DFT results

| compound | space group | theory | result |
|---|---|---|---|
| monoclinic Y₆Te₂Se | C2/m | r2SCAN+rVV10 | electrons per atom (filled shells, Y 4d) 2.2; band centre from the Fermi level (filled shells, Y 4d) -1.75 eV; electrons per atom (filled shells, Te 5s) 1.6; band centre from the Fermi level (filled shells, Te 5s) -12.61 eV; electrons per atom (filled shells, Te 5p) 4.4; band centre from the Fermi level (filled shells, Te 5p) -4.40 eV |
| orthorhombic Lu₃Ga₅ | Pnma | r²SCAN | electrons per atom (filled shells, Lu 5d) 2.2; band centre from the Fermi level (filled shells, Lu 5d) -2.34 eV; electrons per atom (filled shells, Lu 4f) 14; band centre from the Fermi level (filled shells, Lu 4f) -4.87 eV; electrons per atom (filled shells, Ga 4s) 1.0; band centre from the Fermi level (filled shells, Ga 4s) -6.41 eV |
| Sm-type Gd | - | r²SCAN | electrons per atom (filled shells, Gd 5d) 2.1; band centre from the Fermi level (filled shells, Gd 5d) -1.13 eV; electrons per atom (filled shells, Gd 4f) 7.0; band centre from the Fermi level (filled shells, Gd 4f) -5.74 eV |
| cubic ordered LaIn₀.₅Ga₀.₅ | Fm3̄m | r²SCAN | electrons per atom (filled shells, La 5d) 2.2; band centre from the Fermi level (filled shells, La 5d) -1.80 eV; electrons per atom (filled shells, La 4f) 0.1; band centre from the Fermi level (filled shells, La 4f) -0.99 eV; electrons per atom (filled shells, In 5s) 1.2; band centre from the Fermi level (filled shells, In 5s) -5.37 eV |